First-principles data

## orthorhombic Sc₂P (space group Pnma)
DFT (r2SCAN) results
energy above hull: 56 meV/atom
cohesive energy: 4.95 eV/atom
states at Fermi level: 0.67 per eV per atom
unenhanced Sommerfeld coefficient: 4.74 mJ/(mol K²)
density: 3.59 g/cm³